Simulation summary

Co3Ir (space group #194)
functional: r2SCAN meta-GGA
V_zz(Co): 0.76 ×10²¹ V/m²
EFG asymmetry (Co): 0.10
Co quadrupolar coupling magnitude: 7.74 MHz
highest pure quadrupole resonance frequency of cobalt: 1.66 MHz

YTiNi2 (space group P4/mmm)
functional: r2SCAN meta-GGA
V_zz(Ni): -5.30 ×10²¹ V/m²
EFG asymmetry (Ni): 0.00
Ni quadrupolar coupling magnitude: 20.8 MHz
highest pure quadrupole resonance frequency of nickel: 10.4 MHz

Mg2Rh4In2B (space group I4/mmm)
functional: r2SCAN meta-GGA
V_zz(Mg): -1.16 ×10²¹ V/m²
EFG asymmetry (Mg): 0.00
Mg quadrupolar coupling magnitude: 5.59 MHz
highest pure quadrupole resonance frequency of magnesium: 1.68 MHz
V_zz(Rh): 6.66 ×10²¹ V/m²
EFG asymmetry (Rh): 0.03

La3MoC3 (space group #63)
functional: r2SCAN meta-GGA
V_zz(Mo): 21.8 ×10²¹ V/m²
EFG asymmetry (Mo): 0.41
Mo quadrupolar coupling magnitude: 11.6 MHz
highest pure quadrupole resonance frequency of molybdenum: 3.37 MHz

Y3AgAl3Sn2 (space group #189)
functional: r2SCAN meta-GGA
V_zz(Y): 1.56 ×10²¹ V/m²
EFG asymmetry (Y): 0.92
V_zz(Ag): -4.55 ×10²¹ V/m²
EFG asymmetry (Ag): 0.00
V_zz(Al): 0.98 ×10²¹ V/m²
EFG asymmetry (Al): 0.79

V6FeCo (space group #200)
functional: r2SCAN meta-GGA
V_zz(V): 4.05 ×10²¹ V/m²
EFG asymmetry (V): 0.22
V quadrupolar coupling magnitude: 5.09 MHz
highest pure quadrupole resonance frequency of vanadium: 1.09 MHz
V_zz(Fe): 0.00 ×10²¹ V/m²
V_zz(Co): 0.00 ×10²¹ V/m²

Ir5Ga4Al (space group P4/mmm)
functional: r2SCAN meta-GGA
V_zz(Al): 0.12 ×10²¹ V/m²
EFG asymmetry (Al): 0.00
Al quadrupolar coupling magnitude: 0.432 MHz
highest pure quadrupole resonance frequency of aluminum: 0.130 MHz

Ni2SeS (space group Cmm2)
functional: r2SCAN meta-GGA
V_zz(Se): 5.93 ×10²¹ V/m²
EFG asymmetry (Se): 0.07
V_zz(S): 2.89 ×10²¹ V/m²
EFG asymmetry (S): 0.07
S quadrupolar coupling magnitude: 4.84 MHz
highest pure quadrupole resonance frequency of sulfur: 2.42 MHz

TaRh2 (space group Pnma)
functional: r2SCAN meta-GGA
V_zz(Ta): 10.6 ×10²¹ V/m²
EFG asymmetry (Ta): 0.11
Ta quadrupolar coupling magnitude: 810 MHz
highest pure quadrupole resonance frequency of tantalum: 173 MHz

Mg2RhZn6 (space group #164)
functional: r2SCAN meta-GGA
V_zz(Zn): -4.60 ×10²¹ V/m²
EFG asymmetry (Zn): 0.62
Zn quadrupolar coupling magnitude: 13.6 MHz
highest pure quadrupole resonance frequency of zinc: 3.82 MHz

C4H10BClN2O (space group #2)
functional: r2SCAN+rVV10
V_zz(B): 1.60 ×10²¹ V/m²
EFG asymmetry (B): 0.82
B quadrupolar coupling magnitude: 1.57 MHz
highest pure quadrupole resonance frequency of boron: 0.867 MHz
V_zz(O): -25.2 ×10²¹ V/m²
EFG asymmetry (O): 0.97

C14H14F3NO3 (space group #2)
functional: r2SCAN+rVV10
V_zz(N): 2.82 ×10²¹ V/m²
EFG asymmetry (N): 0.45
N quadrupolar coupling magnitude: 1.39 MHz
highest pure quadrupole resonance frequency of nitrogen: 1.20 MHz

RbGaAs (space group #12)
functional: r2SCAN+rVV10
V_zz(Rb): 3.21 ×10²¹ V/m²
EFG asymmetry (Rb): 0.75
Rb quadrupolar coupling magnitude: 10.4 MHz
highest pure quadrupole resonance frequency of rubidium: 5.64 MHz
V_zz(Ga): -3.67 ×10²¹ V/m²
EFG asymmetry (Ga): 0.79

Ba5Pt2AlO11 (space group #62)
functional: r2SCAN meta-GGA
V_zz(Al): -2.20 ×10²¹ V/m²
EFG asymmetry (Al): 0.66
Al quadrupolar coupling magnitude: 7.81 MHz
highest pure quadrupole resonance frequency of aluminum: 2.19 MHz

La5As4Se (space group #71)
functional: r2SCAN+rVV10
V_zz(Se): 1.48 ×10²¹ V/m²
EFG asymmetry (Se): 0.96

BiMgF5 (space group #14)
functional: r2SCAN meta-GGA
V_zz(Bi): -19.8 ×10²¹ V/m²
EFG asymmetry (Bi): 0.65
Bi quadrupolar coupling magnitude: 202 MHz
highest pure quadrupole resonance frequency of bismuth: 32.5 MHz
V_zz(Mg): 1.11 ×10²¹ V/m²
EFG asymmetry (Mg): 0.55